Calculated properties

crystal & symmetry & method & remark & result & expt. \\
\hline
B$_6$P & R$\bar{3}$m, #166 & r²SCAN & - & energy above hull 0.0 meV/atom; cohesive energy 6.12 eV/atom; density 2.61 g/cm³ & density 2.6 g/cm³ (rhombohedral) \\
RbAgHfTe3 & P21/m & r²SCAN & - & bulk modulus 23 GPa & - \\
amorphous SiAlCaON (24.7 at.% Si, 10.4 at.% Al, 3.5 at.% Ca, 47.3 at.% O and 14.1 at.% N) & - & r2SCAN+rVV10 & a learned potential made the glass & density 2.72 g/cm³ & - \\
MgInAl & C2/m, #12 & r²SCAN & - & interband ε2 (0.5 eV) 116; interband ε2 (0.75 eV) 70; interband ε2 (1 eV) 69; interband ε2 (1.25 eV) 61; interband ε2 (1.5 eV) 32; interband ε2 (2 eV) 17 & - \\